Calculated properties

Rb2NpBr4F2 (space group C2/m) | r²SCAN+U | spontaneous magnetization: 0.13 T